Calculated properties

Fe2Rh3Zn (space group P4/mmm, #123) by r2SCAN => electric field gradient Vzz at Fe 1.30 ×10²¹ V/m², EFG asymmetry parameter η at the Fe site 0.00, electric field gradient Vzz at Zn -0.75 ×10²¹ V/m², EFG asymmetry parameter η at the Zn site 0.00, magnitude of CQ(Zn) 2.21 MHz, highest nuclear quadrupole resonance frequency of zinc 0.662 MHz
BaNa2O5Os (space group Immm, #71) by r2SCAN => electric field gradient Vzz at Na 0.95 ×10²¹ V/m², EFG asymmetry parameter η at the Na site 0.66, magnitude of CQ(Na) 2.38 MHz, highest nuclear quadrupole resonance frequency of sodium 1.27 MHz, electric field gradient Vzz at Ba 13.6 ×10²¹ V/m², EFG asymmetry parameter η at the Ba site 0.09
Bi2Ca2Se5 (space group P-3m1, #164) by r²SCAN+rVV10 => electric field gradient Vzz at Ca -0.09 ×10²¹ V/m², EFG asymmetry parameter η at the Ca site 0.00, magnitude of CQ(Ca) 0.089 MHz, highest nuclear quadrupole resonance frequency of calcium 0.019 MHz, electric field gradient Vzz at Bi 2.92 ×10²¹ V/m², EFG asymmetry parameter η at the Bi site 0.00
Ag2CO3 (disilver carbonate) (space group P2_1/m, #11) by r2SCAN => electric field gradient Vzz at Ag -10.4 ×10²¹ V/m², EFG asymmetry parameter η at the Ag site 0.79, electric field gradient Vzz at C 2.63 ×10²¹ V/m², EFG asymmetry parameter η at the C site 0.16
CaCu6Ga2 (space group P4/mmm) by r2SCAN => electric field gradient Vzz at Ca -0.03 ×10²¹ V/m²
CsMnS3Th (space group Cmcm, #63) by r²SCAN+rVV10 => electric field gradient Vzz at Cs 5.66 ×10²¹ V/m², EFG asymmetry parameter η at the Cs site 0.46, magnitude of CQ(Cs) 0.469 MHz, highest nuclear quadrupole resonance frequency of cesium 0.098 MHz, electric field gradient Vzz at Mn -5.47 ×10²¹ V/m², EFG asymmetry parameter η at the Mn site 0.95
Ti4C2SbAs (space group P-6m2) by r2SCAN => electric field gradient Vzz at C 0.13 ×10²¹ V/m², EFG asymmetry parameter η at the C site 0.00, electric field gradient Vzz at Sb -28.1 ×10²¹ V/m², EFG asymmetry parameter η at the Sb site 0.00, magnitude of CQ(Sb) 368 MHz, highest nuclear quadrupole resonance frequency of antimony 111 MHz
CuMgTi(PO4)3 (space group R3c) by r2SCAN => electric field gradient Vzz at P 1.84 ×10²¹ V/m², EFG asymmetry parameter η at the P site 0.67
CuF5Tl (space group C2/c, #15) by r²SCAN+U => electric field gradient Vzz at Tl -36.9 ×10²¹ V/m², EFG asymmetry parameter η at the Tl site 0.05, electric field gradient Vzz at Cu -26.2 ×10²¹ V/m², EFG asymmetry parameter η at the Cu site 0.39, magnitude of CQ(Cu) 139 MHz, highest nuclear quadrupole resonance frequency of copper 71.4 MHz
K3TiO3(NH2) (space group P-1) by r2SCAN => electric field gradient Vzz at Ti 2.90 ×10²¹ V/m², EFG asymmetry parameter η at the Ti site 0.29, magnitude of CQ(Ti) 17.3 MHz, highest nuclear quadrupole resonance frequency of titanium 3.68 MHz, electric field gradient Vzz at N -5.96 ×10²¹ V/m², EFG asymmetry parameter η at the N site 0.91
Li6NaO6Sb (space group R-3m, #166) by r2SCAN => electric field gradient Vzz at Na -0.72 ×10²¹ V/m², EFG asymmetry parameter η at the Na site 0.00, magnitude of CQ(Na) 1.81 MHz, highest nuclear quadrupole resonance frequency of sodium 0.905 MHz, electric field gradient Vzz at Li 0.20 ×10²¹ V/m², EFG asymmetry parameter η at the Li site 0.34
CsH2O8P2Sc (space group P2_1/c, #14) by r2SCAN => electric field gradient Vzz at Cs 6.98 ×10²¹ V/m², EFG asymmetry parameter η at the Cs site 0.38, magnitude of CQ(Cs) 0.579 MHz, highest nuclear quadrupole resonance frequency of cesium 0.122 MHz, electric field gradient Vzz at Sc 1.15 ×10²¹ V/m², EFG asymmetry parameter η at the Sc site 0.96